Computed values

Q: What does DFT-r2SCAN give for Bi1 Li6 O6 Rb1 (space group R3̄m)?
A: The linear pressure coefficient of Eg is 57.6 meV/GPa, the calculated volumetric deformation potential of the energy gap is -5.14 eV, the calculated direct band gap deformation potential ∂Eg,dir/∂ln V is -5.14 eV and the K is 89.2 GPa.

Q: What does DFT-r2SCAN give for Cr3 Ge1 Rh4 (space group I4/mmm)?
A: The chromium 3d occupation number per atom is 4.9, the band center ε_3d − EF of occupied Cr states is -1.91 eV, the rhodium 4d occupation number per atom is 8.3, the band center ε_4d − EF of occupied Rh states is -2.79 eV, the germanium 4s occupation number per atom is 1.4 and the band center ε_4s − EF of occupied Ge states is -9.28 eV.

Q: What does DFT-r2SCAN give for Ir3 Pt1 V2 (space group Cmmm)?
A: The plasma energy is 4.51 eV, the square root of the mean-square Fermi velocity is 4.16 ×10⁵ m/s, the figure of merit ρ0λ is 11.2 ×10⁻¹⁶ Ω m², the lowest plasma frequency ωp is 4.10 eV, the largest intraband plasma frequency is 5.00 eV and the resistivity × MFP along the best axis is 9.62 ×10⁻¹⁶ Ω m².

Task: estimate the DFT-r2SCAN result for Ca1 Sn1(001) (space group Cmcm) (outermost layer Ca1 Sn1, subsurface Ca1 Sn1).
Answer: azimuthally averaged tensile surface stress 1.8 N/m

Task: estimate the r2SCAN+U shifted to the HSE06 gap result for F6 Mn3 S2 Si1 (space group C2).
Answer: refractive index in the long-wavelength limit 1.84, ε_inf 3.40, n(589 nm) 1.89, Δn (long-wavelength limit) 0.090, birefringence at 589 nm 0.107 and Abbe number (νd) 25

Q: What does DFT-r2SCAN give for Ge1 Ti2 (space group P6̄2m)?
A: The interband imaginary permittivity ε″ at 3 eV is 19 and the interband imaginary permittivity ε″ at 5 eV is 11.

Q: What does r2SCAN+U and HSE06 give for Mg7 Mn5 O12 (space group P3m1) (remark: signs depend on the cell's orientation)?
A: The piezoelectric stress coefficient e15 is 0.00 C/m2, the piezoelectric stress coefficient e22 is 0.00 C/m2, the piezoelectric stress coefficient e31 is 0.00 C/m2 and the piezoelectric stress coefficient e33 is 0.00 C/m2.

Task: estimate the r2SCAN+rVV10 result for monolayer PbI2 on Al(110).
Answer: unrelaxed separation energy per unit area 0.268 J m-2, interlayer spacing at the contact 3.20 Å, work function Φ of the contact 4.052 eV and vacuum level change (sheet-covered minus bare surface) -0.062 eV

Task: estimate the DFT-r2SCAN result for Ga3 Hf4 Rh1 (space group Pmm2).
Answer: interband imaginary permittivity ε″ at 3 eV 12 and interband imaginary permittivity ε″ at 5 eV 10

Q: What does DFT-r2SCAN give for Co1 P1 Sc1(001) (space group Pnma) (outermost layer Sc, subsurface P)?
A: The vertical relaxation of surface scandium (negative towards the centre of the slab) is -0.03 Å.

Q: What does r2SCAN + spin-orbit coupling give for Br1 I1 Pt1 Te1 (space group P2₁/m)?
A: The SOC-induced valence-band spin splitting is 0.00 meV, the valence-band linear Rashba/Dresselhaus spin-splitting coefficient is 0.00 eV Å, the spin splitting of the conduction band is 0.00 meV and the spin-splitting coefficient αCB is 0.00 eV Å.

Q: What does r2SCAN on a learned potential's paths give for oxygen vacancy diffusion in ordered Hf₀.₅Zr₀.₅O₂ (space group P4̄m2) (ion charge: -2, path: the easiest that leads in all three directions)?
A: The energy barrier for 3D migration is 0.80 eV.